Computed values

With r2SCAN with spin–orbit coupling, we obtain for positive charge carriers (holes) in BeSnAsP (space group No. 9) (remark: The undoped crystal's own electrons and holes change the coefficient by 10 μV/K or more up to 10¹⁸ per cm³ at 900 K, and the second set's often at heavier doping and lower temperature too. Those values hang on the gap, and on giving electrons and holes the same relaxation time. r2SCAN usually makes a gap too narrow. HSE06 gives these bands a gap of 1.34 eV) a 900 K Seebeck coefficient when doped to 1e+18 carriers per cubic centimeter of 570 uV/K, a 900 K Seebeck coefficient when doped to 1e+19 carriers per cubic centimeter of 411 uV/K, a 900 K Seebeck coefficient when doped to 1e+20 carriers per cubic centimeter of 232 uV/K and a 900 K Seebeck coefficient when doped to 1e+21 carriers per cubic centimeter of 101 uV/K.
Calculations on positive charge carriers (holes) in Bi2Te3-type In2Te3 with r2SCAN with spin–orbit coupling (remark: The undoped crystal's own electrons and holes change the coefficient by 10 μV/K or more up to 10²¹ per cm³ at 300 K, up to 10²¹ at 600 K and up to 10²¹ at 900 K, and the second set's often at heavier doping and lower temperature too. Those values hang on the overlap, and on giving electrons and holes the same relaxation time. r2SCAN can close a real gap. HSE06 gives these bands no gap) yield a 900 K Seebeck coefficient when doped to 1e+18 carriers per cubic centimeter of 2 uV/K, a 900 K Seebeck coefficient when doped to 1e+19 carriers per cubic centimeter of 2 uV/K, a 900 K Seebeck coefficient when doped to 1e+20 carriers per cubic centimeter of 3 uV/K and a 900 K Seebeck coefficient when doped to 1e+21 carriers per cubic centimeter of 7 uV/K.
Calculations on positive charge carriers (holes) in Sn2(PO4)Cl (space group No. 40) with r2SCAN with spin–orbit coupling yield a 900 K Seebeck coefficient when doped to 1e+18 carriers per cubic centimeter of 686 uV/K, a 900 K Seebeck coefficient when doped to 1e+19 carriers per cubic centimeter of 489 uV/K, a 900 K Seebeck coefficient when doped to 1e+20 carriers per cubic centimeter of 297 uV/K and a 900 K Seebeck coefficient when doped to 1e+21 carriers per cubic centimeter of 130 uV/K.
With HSE06 with spin–orbit coupling, we obtain for holes in BiCuZrS4 (space group Imma) a 900 K Seebeck coefficient when doped to 1e+18 carriers per cubic centimeter of 492 uV/K, a 900 K Seebeck coefficient when doped to 1e+19 carriers per cubic centimeter of 466 uV/K, a 900 K Seebeck coefficient when doped to 1e+20 carriers per cubic centimeter of 276 uV/K and a 900 K Seebeck coefficient when doped to 1e+21 carriers per cubic centimeter of 114 uV/K.
With r2SCAN with spin–orbit coupling, we obtain for negative charge carriers (e⁻) in Sb3O4Cl (space group No. 13) a 900 K Seebeck coefficient when doped to 1e+18 carriers per cubic centimeter of -735 uV/K, a 900 K Seebeck coefficient when doped to 1e+19 carriers per cubic centimeter of -537 uV/K, a 900 K Seebeck coefficient when doped to 1e+20 carriers per cubic centimeter of -341 uV/K and a 900 K Seebeck coefficient when doped to 1e+21 carriers per cubic centimeter of -159 uV/K.
Calculations on electrons in Sr2Mg(BO3)2 (space group R-3m) with HSE06 with spin–orbit coupling yield a 900 K Seebeck coefficient when doped to 1e+18 carriers per cubic centimeter of -554 uV/K, a 900 K Seebeck coefficient when doped to 1e+19 carriers per cubic centimeter of -357 uV/K and a 900 K Seebeck coefficient when doped to 1e+20 carriers per cubic centimeter of -173 uV/K.
Calculations on negative charge carriers (e⁻) in chalcostibite CuSbS2 with HSE06 with spin–orbit coupling yield a 900 K Seebeck coefficient when doped to 1e+18 carriers per cubic centimeter of -744 uV/K, a 900 K Seebeck coefficient when doped to 1e+19 carriers per cubic centimeter of -546 uV/K, a 900 K Seebeck coefficient when doped to 1e+20 carriers per cubic centimeter of -348 uV/K and a 900 K Seebeck coefficient when doped to 1e+21 carriers per cubic centimeter of -156 uV/K.
Calculations on holes in Ba2HfO4 (space group I4/mmm) with HSE06 with spin–orbit coupling yield a 900 K Seebeck coefficient when doped to 1e+18 carriers per cubic centimeter of 820 uV/K, a 900 K Seebeck coefficient when doped to 1e+19 carriers per cubic centimeter of 622 uV/K, a 900 K Seebeck coefficient when doped to 1e+20 carriers per cubic centimeter of 424 uV/K and a 900 K Seebeck coefficient when doped to 1e+21 carriers per cubic centimeter of 230 uV/K.
Calculations on positive charge carriers (holes) in Ba3Hf2O5S2 (space group No. 139) with HSE06 with spin–orbit coupling yield a 900 K Seebeck coefficient when doped to 1e+18 carriers per cubic centimeter of 787 uV/K, a 900 K Seebeck coefficient when doped to 1e+19 carriers per cubic centimeter of 588 uV/K, a 900 K Seebeck coefficient when doped to 1e+20 carriers per cubic centimeter of 390 uV/K and a 900 K Seebeck coefficient when doped to 1e+21 carriers per cubic centimeter of 190 uV/K.
Calculations on positive charge carriers (holes) in ZnGa2SeS3 (space group No. 1) with r2SCAN with spin–orbit coupling yield a 900 K Seebeck coefficient when doped to 1e+18 carriers per cubic centimeter of 755 uV/K, a 900 K Seebeck coefficient when doped to 1e+19 carriers per cubic centimeter of 557 uV/K, a 900 K Seebeck coefficient when doped to 1e+20 carriers per cubic centimeter of 362 uV/K and a 900 K Seebeck coefficient when doped to 1e+21 carriers per cubic centimeter of 186 uV/K.
With r2SCAN with spin–orbit coupling, we obtain for holes in KBO2 (space group R-3c) a 900 K Seebeck coefficient when doped to 1e+18 carriers per cubic centimeter of 781 uV/K, a 900 K Seebeck coefficient when doped to 1e+19 carriers per cubic centimeter of 582 uV/K, a 900 K Seebeck coefficient when doped to 1e+20 carriers per cubic centimeter of 384 uV/K and a 900 K Seebeck coefficient when doped to 1e+21 carriers per cubic centimeter of 186 uV/K.
With r2SCAN with spin–orbit coupling, we obtain for positive charge carriers (holes) in tetragonal Ruddlesden-Popper Sr3Hf2O7 a 900 K Seebeck coefficient when doped to 1e+18 carriers per cubic centimeter of 832 uV/K, a 900 K Seebeck coefficient when doped to 1e+19 carriers per cubic centimeter of 633 uV/K, a 900 K Seebeck coefficient when doped to 1e+20 carriers per cubic centimeter of 436 uV/K and a 900 K Seebeck coefficient when doped to 1e+21 carriers per cubic centimeter of 246 uV/K.
With HSE06 with spin–orbit coupling, we obtain for positive charge carriers (holes) in K2NiF4-type Rb2MgF4 (space group No. 139) (remark: The holes are so heavy that they may hop rather than move in bands, which the calculation assumes) a 900 K Seebeck coefficient when doped to 1e+18 carriers per cubic centimeter of 963 uV/K, a 900 K Seebeck coefficient when doped to 1e+19 carriers per cubic centimeter of 765 uV/K, a 900 K Seebeck coefficient when doped to 1e+20 carriers per cubic centimeter of 566 uV/K and a 900 K Seebeck coefficient when doped to 1e+21 carriers per cubic centimeter of 369 uV/K.
Calculations on negative charge carriers (e⁻) in CuHg2InS4 (space group No. 31) with HSE06 with spin–orbit coupling yield a 900 K Seebeck coefficient when doped to 1e+18 carriers per cubic centimeter of -332 uV/K and a 900 K Seebeck coefficient when doped to 1e+19 carriers per cubic centimeter of -172 uV/K.
Calculations on negative charge carriers (e⁻) in BiF5 (space group No. 87) with r2SCAN with spin–orbit coupling yield a 900 K Seebeck coefficient when doped to 1e+18 carriers per cubic centimeter of -637 uV/K, a 900 K Seebeck coefficient when doped to 1e+19 carriers per cubic centimeter of -439 uV/K, a 900 K Seebeck coefficient when doped to 1e+20 carriers per cubic centimeter of -248 uV/K and a 900 K Seebeck coefficient when doped to 1e+21 carriers per cubic centimeter of -97 uV/K.
Calculations on positive charge carriers (holes) in Ba4Au2AsP (space group No. 10) with r2SCAN with spin–orbit coupling (remark: The undoped crystal's own electrons and holes change the coefficient by 10 μV/K or more up to 10¹⁹ per cm³ at 600 K and up to 10²⁰ at 900 K, and the second set's often at heavier doping and lower temperature too. Those values, of which some even have their sign reversed, hang on the gap, and on giving electrons and holes the same relaxation time. r2SCAN usually makes a gap too narrow. HSE06 gives these bands a gap of 0.93 eV) yield a 900 K Seebeck coefficient when doped to 1e+18 carriers per cubic centimeter of -395 uV/K, a 900 K Seebeck coefficient when doped to 1e+19 carriers per cubic centimeter of -318 uV/K, a 900 K Seebeck coefficient when doped to 1e+20 carriers per cubic centimeter of 381 uV/K and a 900 K Seebeck coefficient when doped to 1e+21 carriers per cubic centimeter of 280 uV/K.